| Crystal | Symmetry | Method | Result |
|---|---|---|---|
| B2 PdLi | - | PET-OMat-S (machine-learned potential) | volume of the conventional unit cell (Z = 1) 26.81 Å³; volume per atom 13.41 Å³ |
| Heusler TiPd₂Sn | Fm-3m, #225 | WC | volume of the conventional unit cell (16 atoms) 260.8 Å³ |
| BiTeF | P6₃mc, #186 | PBE0-1/3+SOC | volume of the conventional unit cell 173.2 Å³; number of atoms in the cell 6 |
| MgO | R3m, #160 | GGA-PBEsol | volume of the conventional unit cell (hexagonal axes, 18 atoms) 214.8 Å³ |